DFT results

At the r2SCAN+U level, LiNi2P3O10 (#11) (at 600 K) shows an a-axis κ_ph within one 100 nm crystallite of 2.4 W m-1 K-1, an intragrain lattice thermal conductivity along b for a grain size of 100 nm of 2.2 W m-1 K-1 and a lattice thermal conductivity along the c axis within a single 100 nm grain of 2.8 W m-1 K-1.
According to r²SCAN, CaAl2P2 (#194) (at 600 K) has a lattice contribution to the thermal conductivity parallel to a of 8.5 W m-1 K-1, a lattice thermal conductivity κ_l in the b direction of 8.5 W m-1 K-1 and a lattice thermal conductivity along the c axis of 5.7 W m-1 K-1.
At the r2SCAN+rVV10 level, CaPu2Br6 (#12) shows an energy above the convex hull of 12 meV atom⁻¹, an E_coh of 4.02 eV atom⁻¹, a calculated density of 5.80 g/cm3 and a SOC-corrected formation energy of -1.889 eV atom⁻¹.
At the r²SCAN level, TaVMoIr (#216) shows a d ln M/d ln V of 5.86 and a bulk modulus of 253 GPa.
At the r²SCAN level, BaTa6O16 (#38) shows a Ba 5p PDOS per atom integrated over occupied states of 5.9, a mean energy of the filled barium 5p states measured from the valence band edge of -10.74 eV, a Ta 5d PDOS per atom integrated over occupied states of 2.3, a mean energy of the filled tantalum 5d states measured from the valence band edge of -4.19 eV, an O 2p PDOS per atom integrated over occupied states of 4.9 and a mean energy of the filled oxygen 2p states measured from the valence band edge of -2.84 eV.
At the r²SCAN level, Mg2TaCo5B2 (#127) shows a formation energy from the elements of -0.14 eV atom⁻¹.
At the r2SCAN+U level, BiNi2BP2O10 (#11) shows a bismuth electric field gradient (V_zz) of -66.6 ×10²¹ V/m², an EFG asymmetry parameter η at the Bi site of 0.38, a Bi NQCC (absolute value) of 679 MHz, a position of the highest-frequency peak in the bismuth NQR spectrum of 112 MHz, a nickel electric field gradient (V_zz) of 3.96 ×10²¹ V/m² and an EFG asymmetry parameter η at the Ni site of 0.93.
According to r2SCAN+rVV10, CuSn3O4 (#99) (+1% biaxial strain in the (001) plane) has a relative change in the (001) interplanar spacing of -1.074 %.
At the PET-MAD-S 1.6+D3(BJ) (machine-learned potential) level, Ga7AlS8 (#156) (+1% uniaxial strain along [11-20]) (remark: without LO-TO splitting) shows a top zone-centre optical mode of 444 cm-1.
At the HSE level, BiCoFeO5 (#55) shows a calculated E_g of 0.00 eV.
According to r²SCAN, Ba2RuO5 (#123) has a d ln M/d ln V of 0.24 and a bulk modulus of 71.8 GPa.
At the r2SCAN + spin-orbit coupling level, CdGe3Br8 (#166) shows a r2SCAN band gap with spin-orbit coupling of 2.71 eV.
At the r²SCAN level, SrPdIn (#62) shows a formation energy from the elements of -0.72 eV atom⁻¹.
According to r²SCAN, SrCa3Pt2 (#26) has an elastic shear modulus of 18.2 GPa, an E-modulus of 48.3 GPa, a ν of 0.33, a calculated density of 6.10 g/cm3, a bulk modulus of 47.3 GPa and a universal anisotropy of 0.47.
According to r²SCAN, a (001)-oriented film of ScVSb (about 13 Å thick (on the ordered crystal's own axes)) has a workfunction of 3.73 eV.
At the r2SCAN+rVV10 level, YNbPd2Se5 (Pmm2) shows a formation energy from the elements of -0.99 eV atom⁻¹.
At the r²SCAN level, ZnRu2O6 (P42/mnm) shows an energy above the convex hull of 0.0 meV atom⁻¹, an E_coh of 4.65 eV atom⁻¹ and a calculated density of 6.31 g/cm3.
According to r²SCAN, La2Ru2Zn3 (#12) has an elastic constant C11 of 144 GPa, an elastic constant C12 of 55.7 GPa, an elastic constant C13 of 61.6 GPa, an elastic constant C22 of 122 GPa, an elastic constant C23 of 95.5 GPa and an elastic constant C33 of 103 GPa.
According to r2SCAN+rVV10, the Pt2Si (101)/ZnWO4 (010) interface has a shortest interfacial contact distance of 2.25 Å and a dipole potential step across the interface of 0.287 eV.
According to r2SCAN+rVV10, Ba5SrTe2O12 (#88) has a formation energy from the elements of -2.57 eV atom⁻¹.
According to DD-PBE0, AlBr2I (#2) has a calculated E_g of 5.90 eV.
At the r2SCAN+rVV10 with HSE06 band edges level, I replacing Te in YCuTe2 (#156) (site 1b at 1/3 2/3 0.75) shows a (0/+) donor level above the valence band of 1.10 eV and a (0/+) donor level below the conduction band of 0.03 eV.
At the r²SCAN level, TaCoRhGa (#216) shows a DOS at E_F with SOC of 0.15 per eV per atom.
According to PET-MAD-S 1.6+D3(BJ) (machine-learned potential), HfSn2O6 (#162) (-1.2% uniaxial strain along [0001]) has a lowest optical-branch frequency at the BZ center (negative for an imaginary mode) of 99.08 cm-1.
According to r²SCAN, CaC2N2Se2 (#15) (+2.4% uniaxial strain along [010]) has a lowest optical-branch frequency at the BZ center (negative for an imaginary mode) of 47.30 cm-1.
At the r2SCAN+rVV10 level, Ba3Ag2Zn2Sb4 (#164) shows a Sb 5s PDOS per atom integrated over occupied states of 1.8, an occupied Sb 5s band centre relative to E_F of -9.39 eV, a Sb 5p PDOS per atom integrated over occupied states of 4.6 and an occupied Sb 5p band centre relative to E_F of -2.36 eV.
At the r²SCAN level, La2Mn3Si5 (P-1) shows a density of states at the Fermi level of 0.49 per eV per atom.
At the PBEsol+SOC level, Co8RhPt (P4/m) shows a calculated E_g of 0.00 eV.
According to r²SCAN, the Si 2p XPS peak of Ti8GeSi7 (#2) (reference: silicon, in space group 227) has a Fermi-level-referenced binding energy (BE) of 98.69 eV, a chemical shift of the core level of -0.10 eV, an initial-state contribution to the binding energy shift of 0.13 eV and a final-state contribution to the core-level shift of -0.23 eV.
At the r2SCAN+rVV10 level, Pt2SnO6 (#12) (at 600 K) shows a force from third-order IFCs as % of that from second-order IFCs at classical thermal displacements of 17, a percentage of the inverse lifetime of heat-carrying phonons due to four-phonon collisions of 9 and a tunnelling contribution as a percentage of thermal conductivity of 1.
At the r2SCAN+U level, LiU2O6 (#34) shows an electron density-of-states effective mass of 35 m₀, a 300 K effective density of conduction-band states N_C of 5.2e+21 cm^-3, a separation between the lowest conduction band and the next one of the same spin of 0.00 eV, an energy offset to the CBM of the other spin channel of 0.02 eV, a m_dh* of 25 m₀ and a valence-band effective DOS at 300 K of 3.2e+21 cm^-3.
At the r²SCAN level, LaPdAgAl2 (P4/nmm) shows a L* of 80, a colour parameter a* of -4, a CIELAB b* (+ yellow, − blue) of 8 and a metric chroma C*_ab of 9.